| crystal | symmetry | functional | result |
|---|---|---|---|
| monoclinic Hg6SeSTe4 | C2 | hybrid DFT (HSE06) | cell volume 773.6 Å³; number of atoms in the cell 24 |
| PbTe | P63/mmc | r2SCAN+rVV10 | volume of the conventional unit cell 276.6 Å³; number of atoms in the cell 8 |
| monoclinic HfTeSe | C2/m | r2SCAN+D3(BJ) | unit cell volume (Z = 4) 339.5 Å³; volume per atom 28.29 Å³ |
| In3BN2P2 | P-4m2 | DFT (PBEsol) | unit cell volume (8 atoms) 132.4 Å³ |